First-principles data

We ran r²SCAN+rVV10 on C18H14ClN3 (space group P-1, no. 2) and found that its cell volume V (72 atoms) is 734.4 Å³.
We ran AM05 on Sc2Tl (space group P63/mmc, no. 194) and found that its cell volume V is 136.1 Å³ and its number of formula units Z is 2.
We ran vdW-DF3-opt1 on NiAs-type vanadium(II) sulfide (space group P63/mmc, no. 194) and found that its cell volume V is 51.94 Å³, its number of atoms in the cell is 4 and its volume per atom is 12.99 Å³.
We ran r²SCAN-L on Ag2PdPt5 (space group Amm2, no. 38) and found that its cell volume V is 257.5 Å³ and its number of atoms in the cell is 16.
We ran DFT-PBEsol on MgO6Sc2Zr (space group P21/c, no. 14) and found that its cell volume V (20 atoms) is 219.3 Å³.
When Hg2SeTe (space group P3m1, no. 156) is calculated with Stillinger-Weber (force field), the cell volume V is 123.4 Å³ and the number of formula units Z is 1.
When calcium dioxide (space group C2/c, no. 15) is calculated with PET-OMAD-S (machine-learned potential), the cell volume V (12 atoms) is 149.2 Å³ and the volume per atom is 12.43 Å³.
When C4NbZr3 (space group Cmmm, no. 65) is calculated with DFT (r2SCAN), the cell volume V (16 atoms) is 200.8 Å³ and the volume per atom is 12.55 Å³.
When RhPd5Zn6 (space group Cmmm) is calculated with DFT (r2SCAN), the cell volume V is 330.7 Å³ and the number of formula units Z is 2.
When Cl8SnSr3 (space group Pm, no. 6) is calculated with r²SCAN+rVV10, the cell volume V is 304.1 Å³ and the number of atoms in the cell is 12.
We ran HISS on Ga3LaRh (space group Fmm2, no. 42) and found that its cell volume V is 393.4 Å³ and its number of formula units Z is 4.
When barium diazenide (space group C2/c, no. 15) is calculated with PET-MAD-S 1.6 (machine-learned potential), the cell volume V (Z = 4) is 217.9 Å³ and the volume per atom is 18.16 Å³.
When C4H15B11Br6Ge (space group P-1, no. 2) is calculated with r²SCAN+rVV10, the cell volume V (Z = 2) is 974.0 Å³.
When Au2In2S3Se (space group C2, no. 5) is calculated with hybrid DFT (HSE06), the cell volume V is 419.7 Å³ and the number of formula units Z is 2.
We ran N12 on CaGa2Pt4Y (space group P-6m2, no. 187) and found that its cell volume V is 148.0 Å³ and its number of atoms in the cell is 8.
When Ba2Se6SrW (space group C2/m, no. 12) is calculated with DFT-PBEsol, the cell volume V is 583.4 Å³ and the number of atoms in the cell is 20.